1. CaZr(BO3)2 (R-3), at 300 K: r2SCAN lattice thermal conductivity (a) 7.9 W/(m K), lattice thermal conductivity (b) 7.9 W/(m K), lattice thermal conductivity (c) 5.1 W/(m K)
2. 12R-Cs₂NaAlF₆, temperature: 300 K: r2SCAN lattice thermal conductivity within one 100 nm grain (a) 1.1 W/(m K), lattice thermal conductivity within one 100 nm grain (b) 1.1 W/(m K), lattice thermal conductivity within one 100 nm grain (c) 0.97 W/(m K)
3. antiperovskite Co₃SnC (Pm-3m): r2SCAN volume 11.2 Å³ per atom
4. Y2CoSn3 (Cm): r2SCAN net moment 0.00 μB per atom